Computed values

Calculations on teepleite (Na2[B(OH)4]Cl) with r2SCAN yield an isochoric specific heat at 298 K of 1.09 J/(g K).